{"compound": "PbHg4F10", "space_group": "I4/m", "method": "DFT (r2SCAN)", "energy above hull [meV/atom]": 0.0, "cohesive energy [eV/atom]": 2.71, "density [g/cm³]": 9.00, "formation energy with spin-orbit coupling [eV/atom]": -1.764}
{"compound": "orthorhombic Rh5 Ta1", "space_group": "Cmmm, No. 65", "system": "-0.5% equibiaxial strain in (010)", "method": "DFT (r2SCAN)", "lattice constant a [Å]": 3.830, "lattice constant b [Å]": 11.55, "lattice constant c [Å]": 3.843, "density [g/cm³]": 13.58, "mean distance to the nearest neighbour [Å]": 2.686, "shortest distance from Rh to its first shell of neighbours [Å]": 2.682}
{"compound": "SiO2(101) [I-42d] on top of MgMoN2(0001)", "method": "r²SCAN+rVV10", "shortest distance across [Å]": 1.96}
{"compound": "orthorhombic Cr6 Ge6 Hf1", "space_group": "Amm2, No. 38", "method": "DFT (r2SCAN)", "electrons per atom (filled shells, Hf 5d)": 3.1, "band centre from the Fermi level (filled shells, Hf 5d) [eV]": -2.87, "electrons per atom (filled shells, Cr 3d)": 5.1, "band centre from the Fermi level (filled shells, Cr 3d) [eV]": -2.42, "electrons per atom (filled shells, Ge 4s)": 1.4, "band centre from the Fermi level (filled shells, Ge 4s) [eV]": -9.20}
{"compound": "orthorhombic Bi2 Co2 Nb1 Sc1", "space_group": "Pmn21, No. 31", "method": "r²SCAN with spin–orbit coupling", "valence spin splitting [meV]": 19, "valence spin splitting coefficient α [eV Å]": 0.42, "conduction spin splitting [meV]": 9, "conduction spin splitting coefficient α [eV Å]": 0.21}
{"compound": "TaC(100) on top of Ti3AlC2(0001)", "method": "r²SCAN+rVV10", "work of separation [J/m²]": 3.79, "shortest distance across [Å]": 2.24, "contact potential [eV]": -1.16}
{"compound": "monoclinic Se3 V2", "space_group": "C2/m, No. 12", "system": "+1.6% uniaxial deformation along [010], cell otherwise fixed", "method": "rVV10", "energy relative to the unstrained cell [meV/atom]": 2.526, "uniaxial stress, positive in tension [GPa]": 2.465}
{"compound": "tetragonal Ag2 Ba1 K1 Te4", "space_group": "I4mm, No. 107", "method": "r²SCAN+rVV10", "electrons per atom (filled shells, K 3p)": 6.0, "band centre from the Fermi level (filled shells, K 3p) [eV]": -13.98, "electrons per atom (filled shells, Ag 4d)": 9.9, "band centre from the Fermi level (filled shells, Ag 4d) [eV]": -4.03, "electrons per atom (filled shells, Ba 5p)": 6.0, "band centre from the Fermi level (filled shells, Ba 5p) [eV]": -13.39}
{"compound": "orthorhombic Ga1 Na1 O6 Se2", "space_group": "Pnma, No. 62", "method": "DFT (r2SCAN)", "energy above hull [meV/atom]": 0.0, "cohesive energy [eV/atom]": 3.97, "density [g/cm³]": 4.43}
{"compound": "SrGeO3", "space_group": "Pm-3m", "method": "DFT (r2SCAN)", "electrons per atom (filled shells, Ge 4s)": 0.6, "band centre from the valence band top (filled shells, Ge 4s) [eV]": -8.50, "electrons per atom (filled shells, Ge 4p)": 1.0, "band centre from the valence band top (filled shells, Ge 4p) [eV]": -5.28, "electrons per atom (filled shells, O 2p)": 5.2, "band centre from the valence band top (filled shells, O 2p) [eV]": -2.43}
{"compound": "C2INO", "space_group": "P-1", "system": "on the lattice of C2BrNO", "method": "r²SCAN+D3(BJ)", "lowest optical phonon at the zone centre (negative if imaginary) [cm⁻¹]": 37.73}
{"compound": "rhombohedral In4 O8 Sc1 Sr1", "space_group": "R3m, No. 160", "method": "DFT (r2SCAN)", "permittivity at 633 nm (ε1)": 1.8, "permittivity at 633 nm (ε2)": 0.69}
{"compound": "trigonal F6 Li1 Pb1 Tl1", "space_group": "P312, No. 149", "method": "DFT (r2SCAN)", "field gradient Vzz (Pb) [×10²¹ V/m²]": -4.76, "field gradient's asymmetry (Pb)": 0.00, "field gradient Vzz (F) [×10²¹ V/m²]": 8.97, "field gradient's asymmetry (F)": 0.47}
{"compound": "tetragonal Fe2 N1 Sc1 V1", "space_group": "P4/mmm, No. 123", "method": "DFT (PBEsol)", "density of states within about 0.4 eV of the Fermi level [states/eV per atom]": 1.077, "shear modulus (Hill average) [GPa]": 89.71, "Young's modulus (Hill average) [GPa]": 231.8, "highest zone-centre vibration of the computed cell [cm⁻¹]": 669.5, "largest spin moment on one atom [μB]": 1.108, "Poisson's ratio (Hill average)": 0.292}
{"compound": "Li2ZrF6", "space_group": "P-31m", "method": "DFT (LDA)", "energy of formation [eV per atom]": -3.65}
{"compound": "As2 Ba3 Bi1 Na3", "system": "(10-10) thin film, thickness ≈ 7 Å, indices referred to the ordered cell, Ca substituted for the outermost Ba", "method": "HISS", "calculated band gap [eV]": 0.70}